Compound & Symmetry & Case & Functional & Remark & Result \\
\hline
NbHfO4 & I4_1md & - & DFT-r2SCAN & - & magnetic moment 0.00 μB per atom \\
Ir2Mg4GeSi & P-6m2 & Ga_{Ge} center, 1 out of 4 & r²SCAN+SOC & - & N(E) within ~0.4 eV of EF 0.303 states/eV per atom \\
Ba5GeSb2 & Pnma & - & r²SCAN+rVV10 & - & hull distance 0.0 meV/atom; cohesive energy per atom 3.69 eV atom⁻¹; crystal density 5.13 g/cm3; SOC-corrected formation energy -1.094 eV atom⁻¹ \\
AuPtNi2 & P4/mmm & - & DFT-r2SCAN & - & mean Bader charge on nickel atoms 0.39 e; mean Bader charge on platinum atoms -0.43 e; mean Bader charge on gold atoms -0.34 e \\
Au2Cs6Br3Cl & C2/m & - & r²SCAN+rVV10 & - & occupation n_5p per Cs atom 6.0; barycentre of the filled part of the Cs 5p band referenced to the valence band edge Ev -7.29 eV; occupation n_5d per Au atom 10; barycentre of the filled part of the Au 5d band referenced to the valence band edge Ev -1.09 eV; occupation n_4p per Br atom 5.8; barycentre of the filled part of the Br 4p band referenced to the valence band edge Ev -1.33 eV \\
Ag5La4Sb7 & I-42m & - & r²SCAN+rVV10 & - & Ag–Sb nearest-neighbor distance 2.86 angstrom; minimum Sb–Sb interatomic distance 3.09 angstrom; La–Sb nearest-neighbor distance 3.24 angstrom \\
In4Fe5Mn & P4/mmm & - & HISS & doubtful: the cell isn't fully relaxed & N(E) within ~0.2 eV of EF 0.241 states/eV per atom; spin polarization around the Fermi energy -2.44 %; maximum local spin moment 4.272 μB \\
indium oxide (100) (Ia-3)/boron phosphide (100) (F-43m) interface & - & - & r²SCAN+rVV10 & - & minimum distance across the interface d_min 1.29 angstrom \\